At the r²SCAN+rVV10, harmonic level, Ca₂PbSnSe₄ [Cmmm] shows a ratio of the frequencies just above and just below the lowest phonon gap in r2SCAN (1 for a gapless spectrum) of 1, a vibrational zero-point energy at the r²SCAN level of 21.7 meV per atom and a vibrational entropy S_vib at 298 K (r2SCAN) of 334.4 J/(mol K).